Calculated properties

| Formula | Symmetry | System | Functional | Remark | Result | experiment |
|---|---|---|---|---|---|---|
| (Ba0.875Sr0.125)2SiO4 | Pnma, #62 | random substitutional alloy | HSE06 | - | bandgap calculated with spin–orbit coupling (SOC) 6.41 eV; calculated bowing constant of the band gap -0.13 eV | - |
| tetragonal NbRu2Ti | P4/mmm, #123 | - | PET-OMat-S (machine-learned potential) | - | volume 15.4 Å3/atom | - |
| orthorhombic NbAsSe3 | Pnma, #62 | - | HSE06 | - | calculated Eg 0.00 eV | - |
| chalcopyrite Ga2AsP | I-42d | - | r2SCAN | - | ε∞ 10.3; ionic dielectric constant ε_ion 2.01; RI 3.21; linear birefringence 0.003; normal-incidence reflectance below the band gap 0.276; electronic polarisability 15.5 Å³ per formula unit | - |
| Co2Sn2Ge | P-3m1 | - | rMS-RPBEl | - | density of states N(E) averaged over approximately EF ± 0.2 eV 0.595 states/eV per atom | - |
| orthorhombic MgCdSe2 | Pmc21, #26 | hole-type charge carriers | HSE06 + spin-orbit coupling | - | thermoelectric power at 600 K and a carrier density of 1e+18 cm⁻³ 647 μV K⁻¹; thermoelectric power at 600 K and a carrier density of 1e+19 cm⁻³ 449 μV K⁻¹; thermoelectric power at 600 K and a carrier density of 1e+20 cm⁻³ 256 μV K⁻¹; thermoelectric power at 600 K and a carrier density of 1e+21 cm⁻³ 97 μV K⁻¹ | - |
| tetragonal Fe2CoB2 | P4/mbm, #127 | - | r2SCAN + spin-orbit coupling | - | orbital moment μL of Co for spins parallel to the c axis 0.056 μ_B; m_orb(Co) for M ∥ a 0.056 μ_B | - |
| trigonal KYZnBr6 | P-31c, #163 | - | r2SCAN+rVV10 shifted to the HSE06 gap | - | refractive index perpendicular to the c axis at 589 nm 1.87; index of refraction for c-polarized light (589 nm) 1.83 | - |
| tetragonal BaNi8As4 | I4/m, #87 | - | r2SCAN | - | shear modulus μ 54.0 GPa; Young's modulus E 142 GPa; Poisson's ratio σ 0.32; crystallographic density Dx 7.83 g/cm^3; B 128 GPa; universal anisotropy index A^U 0.25 | - |
| monoclinic BaAuSbTe3 | P21/m, #11 | neutral vacancy on the barium sublattice (VBa), 24-atom cell | r2SCAN | - | average nearest-neighbor outward relaxation at the defect site -0.067 angstrom; largest atomic shift in the host crystal 0.947 angstrom | - |
| MgCu2AlSi3AsP8 | P-4 | neutral Cu vacancy, Cu-rich | r2SCAN | - | formation energy 1.71 eV | - |
| trigonal CsNaAsCl6 | P312, #149 | - | r2SCAN+rVV10 | - | principal component of the electric field gradient at the chlorine site 21.7 ×10²¹ V/m²; chlorine electric field gradient (EFG) asymmetry parameter 0.10; modulus of the chlorine nuclear quadrupole coupling e²Qq/h 43.0 MHz; frequency of the uppermost Cl NQR line 21.5 MHz | - |
| cubic MgCd | Pm-3m, #221 | - | r2SCAN | - | formation energy -0.09 eV per atom | MgCd (B19, Pmma): formation enthalpy -16 kJ/mol |
| monoclinic Ni2Zn | C2/m, #12 | - | r2SCAN | - | volume 11.2 Å3/atom | - |
| orthorhombic C3H10CdCl3N | Pnma, #62 | - | r2SCAN+rVV10 | - | calculated smallest direct band-gap energy Eg,dir 4.94 eV | - |
| RbLuSe2(10-14) (R-3m) with a ZnTe(110) (F-43m) overlayer | - | - | r2SCAN+rVV10 with HSE06 band edges | - | hole barrier from ZnTe into RbLuSe2 0.38 eV; electron barrier from RbLuSe2 into ZnTe -0.24 eV | - |
| tetragonal PrSCl | P4/nmm, #129 | +3.6% shear strain between [110] and [001] | B3LYP | - | highest spin magnetic moment among all atomic sites 1.912 μ_B | - |
| orthorhombic Mg2HgS3 | Fdd2, #43 | iron atom occupying a magnesium lattice site (FeMg), site 8a at 0 0 0 | r2SCAN with HSE06 band edges | - | PL band width W(300 K) for hole capture by the 0 state 0.34 eV | - |
| monoclinic Ag2As3 | C2/m, #12 | - | HSE06 + spin-orbit coupling | - | intrinsic S(600 K) along the σ_max axis -248 μV K⁻¹; intrinsic S(900 K) along the σ_max axis -206 μV K⁻¹; thermoelectric power of the undoped crystal along its second-best conducting axis at 600 K -500 μV K⁻¹; thermoelectric power of the undoped crystal along its second-best conducting axis at 900 K -323 μV K⁻¹; S (undoped, third-best conducting axis, 600 K) 69 μV K⁻¹; S (undoped, third-best conducting axis, 900 K) -13 μV K⁻¹ | - |
| monoclinic In2GaSn2 | C2/m, #12 | - | r2SCAN | - | imaginary part of the dielectric constant due to interband transitions at 0.5 eV 172; imaginary part of the dielectric constant due to interband transitions at 0.75 eV 108; imaginary part of the dielectric constant due to interband transitions at 1 eV 87; imaginary part of the dielectric constant due to interband transitions at 1.25 eV 56; imaginary part of the dielectric constant due to interband transitions at 1.5 eV 42; imaginary part of the dielectric constant due to interband transitions at 2 eV 19 | - |
| triclinic Ca3Al8OsO16 | P1, #1 | - | r2SCAN | - | crystallographic density Dx 4.45 g/cm^3; E_hull (compound itself excluded from the hull) 139 meV per atom; cohesive energy Ec 6.17 eV per atom | - |
| titanite-type CaSi2O5 | - | - | PBEsol | - | calculated Eg 4.94 eV | - |
| tetragonal Zn2GeSiAs4 | I-4, #82 | - | r2SCAN | signs depend on the cell's orientation | linear electrooptic coefficient r63 (electronic only) -3.97 pm/V; linear electrooptic coefficient r41 (electronic only) -3.86 pm/V; linear electrooptic coefficient r51 (electronic only) 0.23 pm/V; linear electrooptic coefficient r13 (electronic only) 0.24 pm/V | - |
| triclinic La4MgMo2O12 | P-1, #2 | temperature: 300 | Boltzmann equation in the hybrid HSE06 | without scattering by spins | orientationally averaged κph at T = 300 K from the BTE with HSE06 force constants 1.76 W/m·K; κL along the lowest-κL direction (HSE06, 300 K) 1.43 W/m·K; κL,max/κL,min (HSE06, 300 K) 1.43 | - |
| rhombohedral SrMgBiI | R-3m, #166 | 2D sheet, 2 layers | HISS | - | surface electron affinity 3.42 eV | - |
| rhombohedral K3Ce3MgSe8 | R-3m, #166 | - | r2SCAN+rVV10 | - | principal component of the electric field gradient at the potassium site -1.39 ×10²¹ V/m²; potassium electric field gradient (EFG) asymmetry parameter 0.43; modulus of the potassium nuclear quadrupole coupling e²Qq/h 2.03 MHz; frequency of the uppermost K NQR line 1.05 MHz; principal component of the electric field gradient at the magnesium site 0.09 ×10²¹ V/m²; magnesium electric field gradient (EFG) asymmetry parameter 0.00 | - |
| orthorhombic NaCuHfSeS2 | Cmcm, #63 | - | r2SCAN | - | effective mass of electrons along the crystallographic a axis 0.26 mₑ; me*[001] 3.5 mₑ; electron effective mass along the b axis 4.9 mₑ | - |
| rhombohedral CuSbS3 | R-3, #148 | copper-on-antimony antisite defect (CuSb), in the growth that favours it most | r2SCAN+rVV10 with HSE06 band edges | further charges may be stable | E_f(q = -1, EF = E_VBM) 2.36 eV | - |
| orthorhombic NiRh2S2 | Ibam, #72 | - | r2SCAN | - | principal component of the electric field gradient at the sulfur site -3.38 ×10²¹ V/m²; sulfur electric field gradient (EFG) asymmetry parameter 0.10; modulus of the sulfur nuclear quadrupole coupling e²Qq/h 5.66 MHz; frequency of the uppermost S NQR line 2.84 MHz | - |
| Ca2Sb2O7 | Imma | interstitial H, in the growth that favours it most | r2SCAN with HSE06 band edges | further charges may be stable | E_f(q = +1, EF = E_VBM) -2.01 eV | - |
| cubic Rb4Cd3SnBr12 | Im-3m, #229 | - | r2SCAN+rVV10 | - | principal component of the electric field gradient at the tin site 0.00 ×10²¹ V/m² | - |
| Nb2Pd3Pt3 | Pmmm | 1 + 1 superlattice | r2SCAN | - | volume 15.4 Å3/atom | - |